Simulation summary

According to r2SCAN, Ca₂InGe₂ (space group P4/mbm, no. 127) has an interband imaginary permittivity ε″ at 3 eV of 14 and an interband imaginary permittivity ε″ at 5 eV of 6.0.

At the r2SCAN+rVV10 level, cubic ZrIr₃ (100) on an anti-Ruddlesden-Popper Ca₄P₂O (001) substrate (remark: this method failed a lab check: work of separation) shows a separation work of 2.27 J m-2.

According to r2SCAN+U and HSE06, GaTiF6 (space group P-1) has a static εr of 6.5.

According to r2SCAN, Co₂RhGa₄ (space group I4/mmm, no. 139) has an interband imaginary permittivity ε″ at 0.5 eV of 41, an interband imaginary permittivity ε″ at 0.75 eV of 53, an interband imaginary permittivity ε″ at 1 eV of 22, an interband imaginary permittivity ε″ at 1.25 eV of 17, an interband imaginary permittivity ε″ at 1.5 eV of 19 and an interband imaginary permittivity ε″ at 2 eV of 17.

At the HSE06 level, HfTiAg₄Al₂ (space group P6̄m2, no. 187) (remark: doubtful: it includes the strain energy of another functional's geometry) shows an enthalpy of formation of 0.01 eV per atom.

According to r2SCAN, Y2Pd2Zn15 (space group R-3m) has a plasma frequency of 4.35 eV, a vF,rms of 5.75 ×10⁵ m/s, a bulk resistivity × electron mean free path of 16.1 ×10⁻¹⁶ Ω m², a lowest free-carrier plasma energy of 3.85 eV, a highest plasma frequency ωp in any direction of 5.22 eV and a ρ × λ (best axis) of 11.6 ×10⁻¹⁶ Ω m².

At the r2SCAN level, dolomite-type SrSn(BO₃)₂ shows a net spin moment of 0.00 μB/atom.

At the HSEsol level, Cs₄Sb₂IBrCl₁₀ (space group Cmmm, no. 65) shows a cell volume per atom of 33.3 Å^3/atom.